Sr$_2$CaGeTe$_4$ in P2/m; r²SCAN; cell volume 270.5 Å³; number of formula units Z 1
Pt2Ag in P-3m1; r²SCAN; cell volume V 47.26 Å³; number of atoms in the cell 3
Zr3O2 in R-3c; r²SCAN; unit cell volume (hexagonal axes) 431.4 Å³; number of atoms in the cell 30
scheelite-type YVO4 in I41/a; r²SCAN; cell volume V 283.2 Å³; number of atoms in the cell 24; volume per atom 11.80 Å³